VASP (PBEsol with hybrid band edges) predicts that WSe₂-based alloy (WS₂ fraction: 35%, dopant: Ta, doping level: 10^20.61/cm³, growth temp.: 1100 °C, anion share: 0.6) has a log10 of the holes per cm³ of 20.61, a log10 of the solubility per cm³ of 20.76 and a supersaturation of -0.0988 eV.